Calculated properties

We ran DFT-r2SCAN on Ta24W7Cu (Fm-3m) and found that its enthalpy of formation is -0.01 eV/atom. We ran r²SCAN+rVV10 on the (11-1) facet of C2H8Cl2CuN4 (C2/c) (top layer 3 N, then H2N, from the bulk band edges) and found that its surface ionization potential (IP) is 6.40 eV. When Mg3Sc13 (Amm2) is calculated with DFT-r2SCAN, the magnetic moment is 0.47 Bohr magnetons per atom. When In5As2P2Sb (P1) is calculated with BLYP (remark: doubtful: it includes the strain energy of another functional's geometry), the mixing energy relative to In5As4Sb and In5P4Sb in the I-4 structure is 2.373 meV/atom. When RhAl2 (C2/m) is calculated with r²SCAN+SOC, the enthalpy of formation is -0.65 eV/atom. We ran DFT-r2SCAN on LaC2BrO6 (C2/c) and found that its energy above the ground-state hull is 63 meV/atom, its cohesive energy is 5.61 eV/atom and its ρ_calc is 3.84 g/cm³. When Pt2CaLiSi2 (P-3m1) is calculated with DFT-r2SCAN, the unscreened Drude plasma energy is 6.36 eV, the smallest principal Drude plasma energy ħω_p is 3.21 eV, the first (lowest) plasmon energy is 14.21 eV, the plasmonic figure of merit −ε′/ε″ at 633 nm is 0.88 and the total solar absorptance of an opaque surface is 34 %. We ran DFT-r2SCAN on Al18V2Mg3 (Fd-3m) and found that its average on-site harmonic force constant for magnesium is 50 N/m, its average on-site harmonic force constant for vanadium is 240 N/m and its average on-site harmonic force constant for aluminum is 109 N/m.